Q: What does r2SCANh give for Zr3TiO8 (#121)?
A: The net magnetization is 0.00 μB/atom.

Task: estimate the r2SCAN meta-GGA result for Co2Ni7Pt2 (#12).
Answer: Co 3d contribution to N(EF) in states per eV per Co atom 0.93, Ni 3d contribution to N(EF) in states per eV per Ni atom 1.10 and Pt 5d contribution to N(EF) in states per eV per Pt atom 0.61

Q: What does HSE06 hybrid DFT give for the (013) surface of Ag2MgFeF7 (Imma) (ending in 2 F over F, from the bulk band edges)?
A: The surface electron affinity χ is 4.03 eV.

Task: estimate the r2SCAN meta-GGA result for Sc3PtAl3Sn2 (#189).
Answer: electric field gradient Vzz at Sc -0.65 ×10²¹ V/m², ηQ(Sc) 0.49, absolute value of the nuclear quadrupole coupling constant of scandium 3.44 MHz, highest nuclear quadrupole resonance frequency of scandium 0.720 MHz, electric field gradient Vzz at Al -1.82 ×10²¹ V/m² and ηQ(Al) 0.11